Computed values

r²SCAN predicts that cubic Fe2HfNb (space group Fm-3m) has a density of states at the Fermi energy of 0.65 per eV per atom. HSE06+MBD-FI (on r²SCAN+rVV10's structures) gives monoclinic Sb2Se2Te (space group C2/m) (scheme: MBD-FI, parts: chains) a HSE06+MBD-FI chain binding energy of 366 meV/Å.